First-principles data

orthorhombic MnLa6Sb15 [Imm2], 121Sb Mössbauer effect | r2SCAN+rVV10 | average Mössbauer isomer shift (IS) referenced to InSb -0.89 mm/s
orthorhombic La5Sb4Te [Immm], 121Sb Mössbauer effect | r2SCAN+rVV10 | average Mössbauer isomer shift (IS) referenced to InSb 1.10 mm/s
monoclinic La6Ge2Sb3Te [C2/m], 121Sb Mössbauer effect | r2SCAN+rVV10 | average Mössbauer isomer shift (IS) referenced to InSb 0.89 mm/s
Li3RaSb2 [C2/m], 121Sb Mössbauer spectrum | r2SCAN+rVV10 | average Mössbauer isomer shift (IS) referenced to InSb 1.21 mm/s
rhombohedral NiFe3Sb2P6O24 [R3], 121Sb Mössbauer effect | r2SCAN | average Mössbauer isomer shift (IS) referenced to InSb -8.53 mm/s
tetragonal AgPd4Ca2Sb3 [P-4m2], 121Sb Mössbauer effect | r2SCAN | average Mössbauer isomer shift (IS) referenced to InSb 1.43 mm/s
monoclinic Ca3Sr2Sb4 [P21/c], 121Sb Mössbauer effect | r2SCAN+rVV10 | average Mössbauer isomer shift (IS) referenced to InSb 1.11 mm/s
monoclinic NiSb2Se4 [C2/m], 121Sb Mössbauer effect | r2SCAN+rVV10 | average Mössbauer isomer shift (IS) referenced to InSb -5.83 mm/s